Calculated properties

At the DFT-PBEsol level, Li₂O₄Te (P4₁22) shows a unit cell volume of 305.3 Å³ and a number of formula units Z of 4.
According to r²SCAN+rVV10, Br₉Ge₂MgRb₃ (P3̄m1) has a conventional cell volume of 476.4 Å³, a number of atoms in the cell of 15 and a volume per atom of 31.76 Å³.
According to DFT-r2SCAN, Na3RbK2Bi2 (P3m1) has a unit cell volume of 317.1 Å³ and a number of atoms in the cell of 8.
At the r²SCAN+rVV10 level, ordered Ba₀.₅Sr₀.₅Bi₃ (Fm3̄m) shows a unit cell volume (32 atoms) of 1043 Å³ and a volume per atom of 32.58 Å³.